Simulation summary

PdPt2Zn in Cmmm, #65 by r2SCAN → dNN(Pd–Pt) 2.72 Å, dNN(Pt–Zn) 2.72 Å
Nb3Pd in P4/mmm, #123 by AM05 (remark: doubtful: it includes the strain energy of another functional's geometry) → relative energy E_rel (reference: Pm-3n structure) 55.18 meV atom⁻¹
CuSe4S2Br2 in P-1, #2 by r²SCAN+rVV10 shifted to the HSE06 gap → refractive index at 589 nm in a direction 13° from the a axis 2.35, refractive index at 589 nm in a direction 15° from the b axis 2.81, refractive index n for 589 nm light polarised at 29° to the c axis 3.40
Ni4Pt3 in Immm, #71 by r2SCAN → reflectivity (450 nm) 65 %, reflectivity (550 nm) 70 %, reflectivity (633 nm) 72 %, reflectivity (650 nm) 72 %
BiInTe2 in R3m, #160, Te self-interstitial by r²SCAN+rVV10 with HSE06 band edges (remark: further charges may be stable; The perfect crystal gains by a distortion that a defect or a carrier set off in another calculation, so it is probably unstable at 0 K, and these numbers are for the undistorted form) → ε(2-/0) − Ev 0.01 eV, Ec − ε(2-/0) 0.14 eV
Y5Nb2O12 in C2/m by r2SCAN → electron effective mass m* 2.50 m0
ZrSe2 in P63/mmc, #194, neutral Zr monovacancy (site 1 of 2), supercell size: 36 atoms, chemical potential limit: Se-rich by r²SCAN+D3(BJ) → ΔEf 2.44 eV
Y2CuFeO5 in Pmn21 by HSE06 → largest site-resolved magnetic moment 3.90 μ_B, magnetization 0.00 T, energy of the lowest non-ferromagnetic order relative to the ferromagnetic state -127 meV per magnetic atom
rhombohedral CaMgC2O6(10-14) on monoclinic MgWO4(110) by r²SCAN+rVV10 → W_sep 1.14 J/m2, shortest interfacial contact distance 2.05 Å, interface dipole barrier -0.47 eV
Mn7Pd9 in I4/mmm, #139 by r2SCAN → percent change in lattice parameter a per 1% change in volume 0.39, linear strain along c (%) per 1% increase in volume 0.21
BaAgZnF6 in C2 by r2SCAN → electron mass 2° off the [101] direction 14 m0, effective electron mass in the b direction 22 m0, electron mass 5° off the [10−1] direction 43 m0
Si2Te in Cmcm, temperature: 300, grain: 1 by Boltzmann equation in r²SCAN+rVV10 → mean relative spectral width of the phonon modes at 300 K from Boltzmann transport theory at the r²SCAN level 0.76 %, off-diagonal share of the lattice thermal conductivity at 300 K from r2SCAN Boltzmann transport 0.37 %
Nb3CrC4 in Pm-3m, #221 by r²SCAN+SOC → density of states N(E) averaged over approximately EF ± 0.4 eV 0.311 states/eV per atom, highest spin magnetic moment among all atomic sites 2.521 μ_B, maximum magnitude of the site-projected orbital moment 0.013 μ_B
YGaSe2 in R-3m, #166 by HSE06 → calculated Eg (direct) 1.86 eV, calculated band gap with SOC 0.86 eV
iridarsenite (IrAs2) by Boltzmann equation in the hybrid HSE06 → coherence fraction κC/κL at 300 K (HSE06, BTE) 0.21 %, κph anisotropy ratio (max/min, 300 K, HSE06-BTE) 1.14, LTC in the most thermally resistive direction at 300 K from the phonon Boltzmann equation at the HSE06 level 34.78 W/m-K, average frequency-normalised phonon broadening at 300 K at the HSE06 level 0.2 %, κl,avg (HSE06, T = 300 K) 37.79 W/m-K
Fe11Co2Pt2Ni in Pmm2, #25, neutral Ni antisite on the Pt site (next to 2 Co, 10 Fe and 2 Ni), 32-atom supercell, referenced to the pure elements by PBEsol → ΔEf 0.34 eV
SrCa2Ga6 in P6/mmm, #191 by r2SCAN → 4d-projected local density of states at the Fermi level per eV per strontium atom 0.43, 3d-projected local density of states at the Fermi level per eV per calcium atom 0.36, 4s-projected local density of states at the Fermi level per eV per gallium atom 0.006, 4p-projected local density of states at the Fermi level per eV per gallium atom 0.39
PbCdBr4 (10-1) surface in P2/c, #13 by r²SCAN+rVV10 → surface energy σ 0.25 J/m2
KNa4CuO2S in P4/mmm, #123 by r2SCAN → average K Bader charge 0.75 e, average Na Bader charge 0.85 e, average Cu Bader charge 0.30 e, average O Bader charge -1.41 e, average S Bader charge -1.62 e
K6CdF12 in R-3, #148 by r2SCAN → Cd atomic magnetic moment μ(Cd) 0.19 μ_B
HfSbS in C2/m, #12 by r2SCAN → dNN(Hf–S) 2.53 Å, dNN(Hf–Sb) 3.01 Å
CsK3H4 in I4/mmm, #139, external pressure of 4.5 GPa by LDA → calculated minimum direct band gap 1.804 eV
Rb2Li2SiO4 in P-1, Ba on Rb's site, site 2i at 0.29 0.73 0.02, in the growth that favours it most by r²SCAN with HSE06 band edges (remark: further charges may be stable) → ΔEf(q = +1) with the Fermi energy at the VBM -3.34 eV
Sr2CaAs2 in Ibam, #72, hole transport by r²SCAN with spin–orbit coupling → thermopower at 900 K for a doping level of 1e+18 cm⁻³ 675 uV/K, thermopower at 900 K for a doping level of 1e+19 cm⁻³ 478 uV/K, thermopower at 900 K for a doping level of 1e+20 cm⁻³ 287 uV/K, thermopower at 900 K for a doping level of 1e+21 cm⁻³ 125 uV/K
K2CrH2F8 in P21/c by r²SCAN+U → gravimetric heat capacity at constant volume (298 K) 0.857 J g⁻¹ K⁻¹
TiV15 in Pm-3m, on the lattice of TiNb15 by PBEsol (remark: doubtful) → density of states N(E) averaged over approximately EF ± 0.4 eV 1.950 states/eV per atom, spin polarization near the Fermi level 0.45 %, highest spin magnetic moment among all atomic sites 1.341 μ_B
interface between La(001) and YF3(001) by r²SCAN+rVV10 (remark: this method failed a lab check: a work of adhesion's change between two substrates) → W_sep 1.02 J/m2, adhesion energy Wad (capped at twice the metal's surface energy) 1.02 J/m2, contact angle (CA) 77.9 deg
ScNi2Al5 in I4/mmm by r2SCAN → reflectance trough wavelength 510 nm, reflectivity at the dip 47 %
HfS in I41md, #109 by r2SCAN → crystallographic density Dx 10.22 g/cm3, mean NN distance 2.598 Å, cell length a 3.398 Å, unit-cell parameter c 11.85 Å, minimum pair distance r_min around Hf sites 2.598 Å
CrZnAl2 in I4/mmm, #139 by r2SCAN → electric field gradient Vzz at Cr 2.93 ×10²¹ V/m², asymmetry parameter of the electric field gradient at Cr 0.98, magnitude of CQ(Cr) 10.6 MHz, highest NQR transition frequency for Cr 6.10 MHz, electric field gradient Vzz at Zn 4.41 ×10²¹ V/m², asymmetry parameter of the electric field gradient at Zn 0.29
C7H14ClNO6 in P-1, #2 by r²SCAN+rVV10 → Pugh's ratio B/G 2.48, longitudinal speed of sound 3.72 km s⁻¹, transverse elastic wave velocity vt 1.91 km s⁻¹, Debye velocity 2.13 km s⁻¹, Debye temperature (ΘD) 306 K, minimal lattice thermal conductivity (k_min) 0.97 W/m-K
BiScO4 in Cmmm by r²SCAN with spin–orbit coupling (remark: The undoped crystal's own electrons and holes change the coefficient by 10 μV/K or more up to 10¹⁹ per cm³ at 900 K, and the second set's often at heavier doping and lower temperature too. Those values, of which some even have their sign reversed, hang on the gap, and on giving electrons and holes the same relaxation time. r2SCAN usually makes a gap too narrow. HSE06 gives these bands a gap of 1.80 eV) → intrinsic Seebeck coefficient at 600 K with DOS scattering -676 uV/K, intrinsic Seebeck coefficient at 900 K with DOS scattering -456 uV/K